Calculated properties

r2SCAN+rVV10 gives YAsTe [Pnma] an energy above the ground-state hull of 36 meV per atom, an atomization energy per atom of 4.66 eV per atom, an electronic density of states at the Fermi level N(E_F) of 0.18 per eV per atom, a bare Sommerfeld coefficient of 1.26 mJ/(mol K²), a mass density of 6.39 g/cm^3 and an E_form (SOC) of -1.350 eV per atom.
r2SCAN meta-GGA gives ScTi3 [Cmcm] an energy above the ground-state hull of 77 meV per atom, an atomization energy per atom of 4.44 eV per atom, an electronic density of states at the Fermi level N(E_F) of 0.74 per eV per atom, a bare Sommerfeld coefficient of 6.96 mJ/(mol K²) and a mass density of 4.16 g/cm^3.
r2SCAN+U gives cubic perovskite UKO3 a phonon entropy at 50 K of 11.5 J/(mol K), a phonon entropy at 100 K of 42.0 J/(mol K), a phonon entropy at 200 K of 97.5 J/(mol K), a phonon entropy at 298 K of 138.5 J/(mol K), a phonon entropy at 600 K of 219.0 J/(mol K) and a phonon entropy at 1000 K of 281.0 J/(mol K).
r2SCAN meta-GGA gives In5Sr5Si [P-6m2] an energy above the ground-state hull of 145 meV per atom, an atomization energy per atom of 2.76 eV per atom, an electronic density of states at the Fermi level N(E_F) of 0.43 per eV per atom, a bare Sommerfeld coefficient of 11.2 mJ/(mol K²) and a mass density of 4.92 g/cm^3.
PBEsol+DMFT gives NbWS2Se2 [P-6m2] an electronic specific-heat coefficient γ of 8.184 mJ/(mol K²).
r2SCAN meta-GGA gives PuU2LiS4 [P2/m] an energy above the ground-state hull of 38 meV per atom, an atomization energy per atom of 5.28 eV per atom, an electronic density of states at the Fermi level N(E_F) of 0.40 per eV per atom, a bare Sommerfeld coefficient of 7.60 mJ/(mol K²), a mass density of 8.16 g/cm^3 and an E_form (SOC) of -1.808 eV per atom.
r2SCAN meta-GGA predicts that Fe4V3Ti [P4/mmm] has an energy above the ground-state hull of 43 meV per atom, an atomization energy per atom of 4.77 eV per atom, an electronic density of states at the Fermi level N(E_F) of 0.73 per eV per atom, a bare Sommerfeld coefficient of 13.84 mJ/(mol K²) and a mass density of 6.82 g/cm^3.
r2SCAN meta-GGA predicts that Mg2Y [Fd-3m] has an energy above the ground-state hull of 0.0 meV per atom, an atomization energy per atom of 2.62 eV per atom, an electronic density of states at the Fermi level N(E_F) of 0.96 per eV per atom, a bare Sommerfeld coefficient of 6.78 mJ/(mol K²) and a mass density of 2.92 g/cm^3.
r2SCAN meta-GGA gives olivine Mn2GeS4 an isochoric molar heat capacity at 50 K of 40.6 J/(mol K), an isochoric molar heat capacity at 100 K of 94.5 J/(mol K), an isochoric molar heat capacity at 200 K of 142.8 J/(mol K), an isochoric molar heat capacity at 298 K of 158.2 J/(mol K), an isochoric molar heat capacity at 600 K of 170.1 J/(mol K) and an isochoric molar heat capacity at 1000 K of 172.9 J/(mol K).
r2SCAN meta-GGA predicts that Ti9Se2 [Pbam] has an energy above the ground-state hull of 8 meV per atom, an atomization energy per atom of 4.80 eV per atom, an electronic density of states at the Fermi level N(E_F) of 0.79 per eV per atom, a bare Sommerfeld coefficient of 20.6 mJ/(mol K²) and a mass density of 5.33 g/cm^3.
r2SCAN meta-GGA gives AlInCu2Se4 [I-4] a phonon entropy at 50 K of 42.4 J/(mol K), a phonon entropy at 100 K of 112.0 J/(mol K), a phonon entropy at 200 K of 219.2 J/(mol K), a phonon entropy at 298 K of 292.0 J/(mol K), a phonon entropy at 600 K of 427.2 J/(mol K) and a phonon entropy at 1000 K of 528.0 J/(mol K).
r2SCAN meta-GGA gives K3Rh(C2O4)2Cl2·4H2O [C2/m] an isochoric molar heat capacity at 50 K of 126 J/(mol K), an isochoric molar heat capacity at 100 K of 249 J/(mol K), an isochoric molar heat capacity at 200 K of 387 J/(mol K), an isochoric molar heat capacity at 298 K of 465 J/(mol K), an isochoric molar heat capacity at 600 K of 579 J/(mol K) and an isochoric molar heat capacity at 1000 K of 642 J/(mol K).
r2SCAN meta-GGA predicts that AgPt8Fe2 [C2/m] has an energy above the ground-state hull of 60 meV per atom, an atomization energy per atom of 5.42 eV per atom, an electronic density of states at the Fermi level N(E_F) of 0.65 per eV per atom, a bare Sommerfeld coefficient of 16.8 mJ/(mol K²), a mass density of 17.88 g/cm^3 and an E_form (SOC) of -0.160 eV per atom.
r2SCAN meta-GGA gives Sr6GeO8 [Fm-3m] a phonon entropy at 50 K of 27 J/(mol K), a phonon entropy at 100 K of 100 J/(mol K), a phonon entropy at 200 K of 253 J/(mol K), a phonon entropy at 298 K of 374 J/(mol K), a phonon entropy at 600 K of 615 J/(mol K) and a phonon entropy at 1000 K of 801 J/(mol K).
r2SCAN meta-GGA predicts that Cu3Al co-doped with Au (9 of 18 Cu sites) and Zn (3 of 6 Al sites) has a relative volume change upon formation from the pure elements of -2.02 %, an energy of formation ΔE_f of -0.192 eV/atom and a decomposition energy (compound minus competing phases) of -0.0093 eV/atom.
r2SCAN meta-GGA gives Sr2IO6 [P4/mnc] an energy above the ground-state hull of 139 meV per atom, an atomization energy per atom of 4.08 eV per atom, an electronic density of states at the Fermi level N(E_F) of 0.12 per eV per atom, a bare Sommerfeld coefficient of 2.43 mJ/(mol K²), a mass density of 4.95 g/cm^3 and an E_form (SOC) of -1.641 eV per atom.
r2SCAN+U+rVV10 gives MoLi2RbBr8 [P-1] an energy above the ground-state hull of 138 meV per atom, an electronic density of states at the Fermi level N(E_F) of 0.26 per eV per atom, a bare Sommerfeld coefficient of 7.4 mJ/(mol K²) and a mass density of 3.99 g/cm^3.
PBEsol+DMFT gives SnTiSeTe3 [P3m1] an electronic specific-heat coefficient γ of 9.372 mJ/(mol K²).
r2SCAN meta-GGA gives Al8Au4BaSi [P4mm] an energy above the ground-state hull of 10 meV per atom, an atomization energy per atom of 4.02 eV per atom, an electronic density of states at the Fermi level N(E_F) of 0.26 per eV per atom, a bare Sommerfeld coefficient of 8.7 mJ/(mol K²), a mass density of 7.17 g/cm^3 and an E_form (SOC) of -0.545 eV per atom.
PET-MAD, harmonic, on a structure that the potential relaxed and DFT didn't gives In2PtGeS5 [Cmcm] an edge ratio ν_high/ν_low of the lowest-lying vibrational band gap predicted by an ML potential (1 for a gapless spectrum) of 1, a MLIP zero-point energy E_ZPE of 37.6 meV per atom and a MLIP vibrational entropy S_vib at 298 K of 273.6 J/(mol K).
r2SCAN+U+rVV10 gives Fr3Mn2Br8 [R-3m] an energy above the ground-state hull of 82 meV per atom, an electronic density of states at the Fermi level N(E_F) of 0.61 per eV per atom, a bare Sommerfeld coefficient of 18.8 mJ/(mol K²), a mass density of 4.74 g/cm^3 and an E_form (SOC) of -1.483 eV per atom.
r2SCAN, harmonic gives rock-salt SnAs [Fm-3m] an edge wavenumber ratio ν_high/ν_low for the first gap in the r2SCAN lattice vibration spectrum (1 in the absence of a gap) of 1, a r2SCAN ZPE of 20.3 meV per atom and a r2SCAN phonon entropy S_ph(298 K) of 84.8 J/(mol K).
PBEsol+DMFT gives WVS2Te2 [P-6m2] an electronic specific-heat coefficient γ of 20.394 mJ/(mol K²).
r2SCAN meta-GGA gives ScYGe2O7 [C2] an isochoric molar heat capacity at 50 K of 30 J/(mol K), an isochoric molar heat capacity at 100 K of 84 J/(mol K), an isochoric molar heat capacity at 200 K of 160 J/(mol K), an isochoric molar heat capacity at 298 K of 201 J/(mol K), an isochoric molar heat capacity at 600 K of 250 J/(mol K) and an isochoric molar heat capacity at 1000 K of 265 J/(mol K).